First-principles data

perturbation theory for the dielectric response (r2SCAN) gives HgTe2O2F10 (C2/c) an electronic permittivity behind the polarons of 2.37.